TiNiSi₄ (space group #22), same cell size and shape as TiNiGe₄ by DFT-HSE06 → calculated bandgap energy 0.00 eV
strontium nitride (space group #164) by DFT-HSE06 → calculated bandgap energy 0.00 eV
zirconium molybdate (space group #31), uniaxial [010] strain of +1% by PBEsol+U → calculated bandgap energy 3.32 eV
V₅Mo₃(110) surface (space group #123), thickness t = 10.7 Å by DFT-HSE06 → calculated bandgap energy 0.00 eV
Bi2(SeO3)2(SeO4) (space group C2/c) by GW (G0W0@r2SCAN) → calculated bandgap energy 5.79 eV
Au₃SiP₇ (space group #11) by DFT-HSE06 → calculated bandgap energy 0.25 eV
thallium chromate (space group #12) by DFT-HSE06 → calculated bandgap energy 3.15 eV
CaPd(PO4)2 (space group P-3) by DFT-HSE06 → calculated bandgap energy 3.16 eV
BaLa₂PbO₆ (space group #148) by DFT-HSE06 → calculated bandgap energy 3.81 eV
Pr₂Ti₂O₅S₂ (space group #139) by DFT-HSE06 (remark: 4f levels left out) → calculated bandgap energy 2.05 eV
YSn2 (space group Cmcm) by DFT-r2SCAN → calculated bandgap energy 0.00 eV
SrCd₂Sb₂ (space group #62) by r2SCAN+rVV10 → calculated bandgap energy 0.61 eV
Sr2CaO3 (space group P-3m1) by GW (G0W0@PBE) → calculated bandgap energy 5.03 eV
zinc chloride (space group #33) by DFT-HSE06 → calculated bandgap energy 5.59 eV
Zr₅C₄O (space group #166) by DFT-r2SCAN → calculated bandgap energy 0.00 eV
Mg₅CrSe₆ (space group #12) by DFT-r2SCAN → calculated bandgap energy 0.33 eV
magnesium boron nitride (space group #123), uniaxial [110] strain of +2.4% by M06 → calculated bandgap energy 2.36 eV
SrAg₂F₈ (space group #97) by DFT-HSE06 → calculated bandgap energy 3.60 eV
NbMoWReSe₈ (space group #25), +1.5% (010) biaxial strain by HSE12 → calculated bandgap energy 0.00 eV
Sr₂Pt₄CuP₃ (space group #115) by DFT-r2SCAN → calculated bandgap energy 0.00 eV
Ba₃CuPu₂O₉ (space group #12) by DFT-HSE06 → calculated bandgap energy 2.70 eV
Zn₂SnGeP₄ (space group #82) by DFT-HSE06 → calculated bandgap energy 1.95 eV
Nb₂Co (space group #140) by DFT-r2SCAN → calculated bandgap energy 0.00 eV
Y₄SiAs₂Se(100) surface (space group #119), thickness t = 14.3 Å by SOGGA → calculated bandgap energy 0.00 eV
Pd3PtAg2S6 (space group P-3m1) by r2SCAN+SOC → calculated bandgap energy 0.75 eV
W₂NbIr (space group #131) by DFT-HSE06 → calculated bandgap energy 0.00 eV
Li₆PO₅I (space group #216) by DSH → calculated bandgap energy 8.47 eV
ThZr₂N₄ (space group #227) by r2SCANh → calculated bandgap energy 1.40 eV
SrGe₅(P₂Se₆)₃ (space group #7) by DFT-HSE06 → calculated bandgap energy 2.24 eV
GeSc₄STe₆ (space group #164) by DFT-HSE06 → calculated bandgap energy 0.59 eV
Sr₃NiRhO₆ (space group #167) by r2SCAN+U → calculated bandgap energy 0.07 eV
NaFeTiO₄ (space group #26) by r2SCAN+U → calculated bandgap energy 2.05 eV